* I4/mmm Hf3Te2(001) on P-43m Cu3VSe4(100): r²SCAN+rVV10 minimum distance across the interface d$_{min}$ 2.63 Å
* film of SiO$_2$(100) (P4$_1$2$_1$2) on t-ZrO$_2$(100), lattice match 2: r²SCAN+rVV10 minimum distance across the interface d$_{min}$ 1.62 Å
* I-42d MgGeP2(001) on P-4m2 AlInAs2(001) [zincblende (100)]: r²SCAN+rVV10 closest atomic contact across the interface 2.39 Å
* Fd-3m C(111) on Fd-3m Si(111), fit 2: r²SCAN+rVV10 minimum distance across the interface d$_{min}$ 1.94 Å
* film of Cu(100) on Ca$_4$As$_2$O(001): r²SCAN+rVV10 minimum distance across the interface d$_{min}$ 2.52 Å, interface dipole (ID) 2.11 eV
* film of MgB$_2$(10$\bar{1}$1) on hexagonal BN(0001): r²SCAN+rVV10 minimum distance across the interface d$_{min}$ 3.18 Å, interface dipole (ID) 0.570 eV
* film of Cu$_3$NbS$_4$(100) on Zn$_3$P$_2$(001): r²SCAN+rVV10 minimum distance across the interface d$_{min}$ 2.26 Å
* film of Ti$_2$O$_3$(0001) on BaSe$_3$(100): r²SCAN+rVV10 minimum distance across the interface d$_{min}$ 2.31 Å, interface dipole (ID) -0.89 eV
* film of Pt(100) on RuAs$_2$(101): r²SCAN+rVV10 minimum distance across the interface d$_{min}$ 2.43 Å, interface dipole (ID) 1.01 eV
* film of MgF$_2$(100) on Cu$_3$NbS$_4$(110): r²SCAN+rVV10 minimum distance across the interface d$_{min}$ 1.99 Å
* Im-3m Na(100) on R-3m KPrTe2(10-14): r²SCAN+rVV10 minimum distance across the interface d$_{min}$ 3.05 Å, interface dipole (ID) -0.52 eV
* film of Ti(0001) on Ba$_5$Nb$_4$O$_{15}$(0001): r²SCAN+rVV10 minimum distance across the interface d$_{min}$ 1.91 Å, interface dipole (ID) 2.41 eV